Simulation summary

We ran r2SCAN+rVV10 on amorphous Si63Ge37 oxide (remark: a learned potential made the glass) and found that its mass density is 2.786 g/cc, its modulus of elasticity is 61.210 GPa, its cation coordination number (mean) is 4.020, its average bond distance is 1.667 angstrom and its formation energy is -2.505 eV/atom.
We ran r2SCAN+rVV10 on P63/mmc BN(0001) on C2/c CaGa4O7(20-1) and found that its ideal work of separation is 0.293 J m-2, its shortest distance across the interface is 2.38 angstrom and its interface dipole potential is -0.992 eV.
When tetragonal Na$_2$KAsO$_4$ (space group I-42m) is calculated with HLE17, the conduction-band effective mass is 0.63 m₀.
We ran DFT (r2SCAN) on Mg2CoGe (space group P63/mmc) and found that its magnetization M is 0.0 μB/atom.